Simulation summary

Calculations on FePd₇ (111) (Fm3̄m) (outermost layer FePd₃, subsurface 4 Pd) with r2SCAN yield a vacuum work function of 5.04 eV.

With r2SCAN, we obtain for ordered Zr₁.₅Ti₀.₅CSb (P3m1) a Zr 4d electron count per atom (filled states) of 3.0, a Ti 3d electron count per atom (filled states) of 2.8, a centre of gravity of the occupied Ti 3d states with respect to the Fermi energy of -2.31 eV, a C 2p electron count per atom (filled states) of 3.3, a centre of gravity of the occupied C 2p states with respect to the Fermi energy of -3.35 eV and a Sb 5s electron count per atom (filled states) of 1.6.